Computed values

Q: What does r2SCAN give for HfMo2O8 [Pmn21]?
A: The volume of the conventional unit cell (Z = 2) is 394.2 Å³.

Q: What does r2SCAN give for rhombohedral Tb$_2$TeS [R3m]?
A: The volume of the conventional unit cell (hexagonal axes, 12 atoms) is 301.2 Å³.

Task: estimate the r²SCAN+rVV10 result for cubic Zr$_3$InN (zirconium indium nitride) [Pm$\bar{3}$m].
Answer: volume of the conventional unit cell (Z = 1) 90.91 Å³

Task: estimate the HSE06+D3(BJ) result for rhombohedral ZrTeHBr [R3m].
Answer: cell volume (hexagonal axes, 12 atoms) 235.5 Å³